Simulation summary

Task: estimate the PBEsol+DMFT result for TiMn$_2$Fe$_5$ (I4/mmm) (pressure: 5 GPa).
Answer: Sommerfeld coefficient γ 58.920 mJ/(mol K²)

Q: What does r2SCAN give for Hf$_2$RuIr (Cmcm)?
A: The energy above the convex hull is 51 meV per atom, the energy of cohesion is 7.44 eV/atom, the DOS at the Fermi level is 0.47 per eV per atom, the γ$_{band}$ is 4.44 mJ/(mol K²), the ρ is 15.45 g/cm3 and the DFT+SOC formation energy is -0.911 eV/atom.